First-principles data

When Co3Ru2 (P4/mmm) is calculated with r²SCAN, the unit cell volume is 119.3 Å³ and the number of formula units Z is 2.
When HfTiNi3W (R3m) is calculated with MS1, the unit cell volume (hexagonal axes) is 250.3 Å³ and the number of formula units Z is 3.
When V5Ge4 (Pnma) is calculated with r²SCAN, the unit cell volume is 527.0 Å³ and the number of atoms in the cell is 36.
When TaFe2 (P63/mmc) is calculated with revPBE+D3, the unit cell volume is 149.2 Å³ and the number of formula units Z is 4.
We ran PET-OMat-S (machine-learned potential) on B2 TiRu (Pm-3m) and found that its unit cell volume is 29.24 Å³, its number of formula units Z is 1 and its volume per atom is 14.62 Å³.
When TiSiO4 (F-43m) is calculated with PBE, the unit cell volume is 507.1 Å³, the number of formula units Z is 4 and the volume per atom is 21.13 Å³.
We ran r²SCAN on Tl3Sc2SbS6 (C2/m) and found that its unit cell volume is 580.6 Å³ and its number of formula units Z is 2.
We ran rev-vdW-DF2 on SnPtTa4S12 (P-1) and found that its unit cell volume is 355.9 Å³ and its number of atoms in the cell is 18.
We ran PET-OMAD-S (machine-learned potential) on AuGa4AlSb6 (P3m1) and found that its unit cell volume is 343.2 Å³, its number of formula units Z is 1 and its volume per atom is 28.60 Å³.
We ran HSE06 on Ba2LuNbO6 (Fm-3m) and found that its unit cell volume (Z = 4) is 587.6 Å³.
When ordered AlSb0.5As0.5 (Cmmm) is calculated with LDA, the unit cell volume (16 atoms) is 429.1 Å³.
When Ca3Y2Sb4 (P21/c) is calculated with r²SCAN, the unit cell volume is 1084 Å³ and the number of formula units Z is 4.
We ran PET-MAD-S 1.6 (machine-learned potential) on In4PSb3 (Pmm2) and found that its unit cell volume is 259.2 Å³ and its number of formula units Z is 1.
When 4Hb-TaS2 is calculated with r²SCAN+D3(BJ), the unit cell volume is 230.1 Å³ and the number of formula units Z is 4.
We ran PBE on bracewellite (CrO(OH)) and found that its unit cell volume (Z = 4) is 132.2 Å³.
When La2Pd2SiAs (P-6m2) is calculated with r²SCAN, the unit cell volume is 135.4 Å³ and the number of atoms in the cell is 6.
We ran PBE on MgZnCl4 (I41/amd) and found that its unit cell volume is 507.3 Å³ and its number of atoms in the cell is 24.
When Pt2Ni3 (R-3m) is calculated with EAM (force field), the unit cell volume (hexagonal axes) is 184.5 Å³ and the number of atoms in the cell is 15.
When LaIr3Ni2 (P6/mmm) is calculated with N12, the unit cell volume is 95.77 Å³, the number of atoms in the cell is 6 and the volume per atom is 15.96 Å³.
When TiGeTe (P4/nmm) is calculated with r²SCAN+rVV10, the unit cell volume is 115.4 Å³ and the number of atoms in the cell is 6.
We ran r²SCAN on Y3Pd7Au2 (Cmmm) and found that its unit cell volume (24 atoms) is 421.2 Å³.
We ran r²SCAN on BaCePb (P4/nmm) and found that its unit cell volume is 240.0 Å³, its number of atoms in the cell is 6 and its volume per atom is 40.00 Å³.
We ran HSE06 on AlInGaBSb3As (Pm) and found that its unit cell volume (Z = 1) is 206.9 Å³.
When YPd2Al3 (P6/mmm) is calculated with r²SCAN, the unit cell volume (6 atoms) is 104.7 Å³.
We ran GFN1-xTB (tight binding) on Co3NiSi8 (Cmmm) and found that its unit cell volume (24 atoms) is 333.4 Å³.
When BaSrGa4 (P6/mmm) is calculated with PBEsol, the unit cell volume (6 atoms) is 158.3 Å³ and the volume per atom is 26.38 Å³.
When Na2Mn3Cl8 (R-3m) is calculated with r²SCAN+U, the unit cell volume (hexagonal axes, Z = 3) is 945.4 Å³.
We ran HSEsol on Ti3GeO8 (C222) and found that its unit cell volume (24 atoms) is 261.1 Å³ and its volume per atom is 10.88 Å³.
We ran r²SCAN+rVV10 on CaSc7In8Te16 (P-1) and found that its unit cell volume is 967.4 Å³ and its number of atoms in the cell is 32.
When ordered Cd0.5Hg0.5S (R3m) is calculated with Stillinger-Weber (force field), the unit cell volume (hexagonal axes, 12 atoms) is 299.8 Å³.
We ran r²SCAN on LaHO2 (P21/m) and found that its unit cell volume is 107.0 Å³ and its number of atoms in the cell is 8.
We ran HSE06 on LaTlSSe (R3m) and found that its unit cell volume (hexagonal axes, Z = 3) is 372.2 Å³.